Computed values

When 57Fe Mössbauer spectroscopy of tetragonal Al4Ir3Fe (I4/mmm) is calculated with r2SCAN meta-GGA, the iron isomer shift referenced to α-Fe foil is 0.43 mm/s, the quadrupole splitting ΔEQ of Fe is 0.10 mm/s, the Vzz(Fe) is 0.62 ×10²¹ V/m² and the (Vxx − Vyy)/Vzz at the Fe site is 0.00.